Simulation summary

[r2SCAN+rVV10] Ba3Zr2Se7 (101) (I4/mmm, No. 139), top layer half a layer of Ba, then Se: surface energy per unit area = 0.5 J m⁻²
[r²SCAN] CeNi2Sb2 (P4/nmm): E_f = -0.7 eV/atom
[r²SCAN] boron carbide (B13C2): ε1 at 633 nm = 1.6, imaginary relative permittivity (2nk) at 633 nm = 1.5
[r²SCAN] NbMn4Ga (F-43m, No. 216): C11 = 199 GPa, C12 = 74.1 GPa, C44 = 84.9 GPa
[r²SCAN] Ca2Au15In2 (R-3m, No. 166): density of states at the Fermi level = 0.37 per eV per atom
[r²SCAN] Zr2Pt2In (P42/mnm, No. 136): Zr-4d N(EF) per eV per Zr atom = 0.74, Pt-5d N(EF) per eV per Pt atom = 0.16, In-5s N(EF) per eV per In atom = 0.030, In-5p N(EF) per eV per In atom = 0.37
[r²SCAN] Li2Tl2PuS4 (C2/m, No. 12): Nv at 300 K = 2e+19 cm^-3, E(VB) − E(VB−1) in the spin channel of the valence-band maximum = 0.19 eV, energy spacing ΔE between the α- and β-spin valence-band tops = 0.29 eV
[r2SCAN with HSE06 band edges] ZrSi2/InAlAs2 (001) stack (remark: this method failed a lab check: a barrier's change between two contacts on one III–V crystal; this method failed a lab check: a barrier's change between two nitrides or other such compounds on Si or Ge): Ec − EF at the interface = 0.433 eV, EF − Ev at the interface = 0.927 eV
[r²SCAN] Ag4SnP10 (R3m, No. 160), at 300 kelvin (remark: metallic, and in good metals electrons carry most of the heat; the lattice part leaves out scattering by electrons, so may be too high): lattice component of thermal conductivity (κl) = 2.4 W/(m·K), lattice thermal conductivity κl in the absence of isotopic disorder = 2.4 W/(m·K), κL at 100 nm grain size = 1.5 W/(m·K), thermal diffusivity due to phonons = 1.4 mm²/s, constant-volume volumetric heat capacity ρc_v = 1.79 MJ/(m³ K), heat-capacity-weighted anharmonic linewidth (% of frequency) = 1.9
[r²SCAN] CuMnFeS4 (P4122, No. 91): unsigned quadrupole coupling constant (QCC) of Mn = 2.61 MHz, position of the highest-frequency peak in the manganese NQR spectrum = 0.782 MHz, main component Vzz of the EFG tensor at Fe = -0.36 ×10²¹ V/m², quadrupole asymmetry parameter for iron = 0.36
[r²SCAN] YIr2B2C (I4/mmm, No. 139): DOS(EF) (with SOC) = 0.34 per eV per atom, atomisation energy per atom including spin-orbit effects = 6.77 eV/atom
[r2SCAN + spin-orbit coupling] Mg2CoH5 (P4/nmm), holes (remark: The undoped crystal's own electrons and holes change the coefficient by 10 μV/K or more up to 10¹⁹ per cm³ at 600 K and up to 10²⁰ at 900 K, and the second set's often at heavier doping and lower temperature too. Those values, of which some even have their sign reversed, hang on the gap, and on giving electrons and holes the same relaxation time. r2SCAN usually makes a gap too narrow. HSE06 gives these bands a gap of 1.32 eV): Seebeck coefficient (1e+18 cm⁻³ doping, 600 K) = -170 μV K⁻¹, Seebeck coefficient (1e+19 cm⁻³ doping, 600 K) = 234 μV K⁻¹, Seebeck coefficient (1e+20 cm⁻³ doping, 600 K) = 291 μV K⁻¹, Seebeck coefficient (1e+21 cm⁻³ doping, 600 K) = 112 μV K⁻¹
[r²SCAN] HfCo3Si2 (C2/m, No. 12): ⟨q_Bader⟩(Hf) = 1.78 e, ⟨q_Bader⟩(Co) = -0.62 e, ⟨q_Bader⟩(Si) = 0.05 e
[HSE06, on the structure from r2SCAN] ordered Mg0.5Cd0.5O (R-3m, No. 166): optical dielectric constant ε∞ calculated with HSE06 = 3.98
[PET-OMat-S (machine-learned potential)] Ga2Sc2AlN5 (R3m, No. 160), P = 6 GPa: V/N = 10 Å^3/atom
[r²SCAN] La3Pd2Cu (P4/mmm, No. 123): main component Vzz of the EFG tensor at Pd = -1.61 ×10²¹ V/m², quadrupole asymmetry parameter for palladium = 0.00, unsigned quadrupole coupling constant (QCC) of Pd = 25.7 MHz, position of the highest-frequency peak in the palladium NQR spectrum = 7.71 MHz, main component Vzz of the EFG tensor at Cu = 1.52 ×10²¹ V/m², quadrupole asymmetry parameter for copper = 0.00